DFT results

La3PtGa5O14 (P321), holes / r2SCAN + spin-orbit coupling (remark: The holes are so heavy that they may hop rather than move in bands, which the calculation assumes) / Seebeck coefficient at 900 K (doping 1e+18 per cm³): 765 μV/K / Seebeck coefficient at 900 K (doping 1e+19 per cm³): 567 μV/K / Seebeck coefficient at 900 K (doping 1e+20 per cm³): 367 μV/K / Seebeck coefficient at 900 K (doping 1e+21 per cm³): 160 μV/K
orthorhombic BaGa2B2O7 (Cmcm, no. 63), electron transport / HSE06 + spin-orbit coupling / Seebeck coefficient at 900 K (doping 1e+18 per cm³): -530 μV/K / Seebeck coefficient at 900 K (doping 1e+19 per cm³): -334 μV/K / Seebeck coefficient at 900 K (doping 1e+20 per cm³): -153 μV/K
trigonal barium calcium niobate (P-3m1, no. 164), electron transport / HSE06 + spin-orbit coupling / Seebeck coefficient at 900 K (doping 1e+18 per cm³): -763 μV/K / Seebeck coefficient at 900 K (doping 1e+19 per cm³): -565 μV/K / Seebeck coefficient at 900 K (doping 1e+20 per cm³): -368 μV/K / Seebeck coefficient at 900 K (doping 1e+21 per cm³): -180 μV/K
monoclinic InAsTe3 (P2_1/m, no. 11), electron transport / r2SCAN + spin-orbit coupling (remark: The undoped crystal's own electrons and holes change the coefficient by 10 μV/K or more up to 10¹⁹ per cm³ at 300 K, up to 10²⁰ at 600 K and up to 10²⁰ at 900 K, and the second set's often at heavier doping and lower temperature too. Those values, of which some even have their sign reversed, hang on the overlap, and on giving electrons and holes the same relaxation time. r2SCAN can close a real gap. HSE06 gives these bands a gap of 0.09 eV) / Seebeck coefficient at 900 K (doping 1e+18 per cm³): -71 μV/K / Seebeck coefficient at 900 K (doping 1e+19 per cm³): -75 μV/K / Seebeck coefficient at 900 K (doping 1e+20 per cm³): -105 μV/K / Seebeck coefficient at 900 K (doping 1e+21 per cm³): -74 μV/K
rhombohedral ZnSnAsP (R3m, no. 160), electron transport / HSE06 + spin-orbit coupling / Seebeck coefficient at 900 K (doping 1e+18 per cm³): -368 μV/K / Seebeck coefficient at 900 K (doping 1e+19 per cm³): -298 μV/K / Seebeck coefficient at 900 K (doping 1e+20 per cm³): -179 μV/K
monoclinic ScGa3N4 (Cm, no. 8), electron transport / HSE06 + spin-orbit coupling / Seebeck coefficient at 900 K (doping 1e+18 per cm³): -450 μV/K / Seebeck coefficient at 900 K (doping 1e+19 per cm³): -256 μV/K / Seebeck coefficient at 900 K (doping 1e+20 per cm³): -97 μV/K
K2NiF4-type barium orthostannate, electron transport / HSE06 + spin-orbit coupling / Seebeck coefficient at 900 K (doping 1e+18 per cm³): -514 μV/K / Seebeck coefficient at 900 K (doping 1e+19 per cm³): -318 μV/K / Seebeck coefficient at 900 K (doping 1e+20 per cm³): -141 μV/K
monoclinic AgCd2GaSe4 (Pm, no. 6), electron transport / r2SCAN + spin-orbit coupling (remark: The undoped crystal's own electrons and holes change the coefficient by 10 μV/K or more up to 10²⁰ per cm³ at 300 K, up to 10²⁰ at 600 K and up to 10²⁰ at 900 K, and the second set's often at heavier doping and lower temperature too. Those values, of which some even have their sign reversed, hang on the gap, and on giving electrons and holes the same relaxation time. r2SCAN usually makes a gap too narrow. HSE06 gives these bands a gap of 0.02 eV) / Seebeck coefficient at 900 K (doping 1e+18 per cm³): -14 μV/K / Seebeck coefficient at 900 K (doping 1e+19 per cm³): -18 μV/K / Seebeck coefficient at 900 K (doping 1e+20 per cm³): -53 μV/K
K2LiAlP2 (Ibam), electrons / r2SCAN + spin-orbit coupling / Seebeck coefficient at 900 K (doping 1e+18 per cm³): -670 μV/K / Seebeck coefficient at 900 K (doping 1e+19 per cm³): -473 μV/K / Seebeck coefficient at 900 K (doping 1e+20 per cm³): -284 μV/K / Seebeck coefficient at 900 K (doping 1e+21 per cm³): -136 μV/K
hexagonal ZnWN2 (P6_3mc, no. 186), electron transport / HSE06 + spin-orbit coupling / Seebeck coefficient at 900 K (doping 1e+18 per cm³): -113 μV/K / Seebeck coefficient at 900 K (doping 1e+19 per cm³): -252 μV/K / Seebeck coefficient at 900 K (doping 1e+20 per cm³): -282 μV/K / Seebeck coefficient at 900 K (doping 1e+21 per cm³): -121 μV/K
monoclinic Sr2PtHfO6 (C2/m, no. 12), electron transport / HSE06 + spin-orbit coupling / Seebeck coefficient at 900 K (doping 1e+18 per cm³): -729 μV/K / Seebeck coefficient at 900 K (doping 1e+19 per cm³): -531 μV/K / Seebeck coefficient at 900 K (doping 1e+20 per cm³): -334 μV/K / Seebeck coefficient at 900 K (doping 1e+21 per cm³): -151 μV/K
tetragonal NaLiS (P4/nmm, no. 129), hole transport / HSE06 + spin-orbit coupling / Seebeck coefficient at 900 K (doping 1e+18 per cm³): 802 μV/K / Seebeck coefficient at 900 K (doping 1e+19 per cm³): 603 μV/K / Seebeck coefficient at 900 K (doping 1e+20 per cm³): 405 μV/K / Seebeck coefficient at 900 K (doping 1e+21 per cm³): 212 μV/K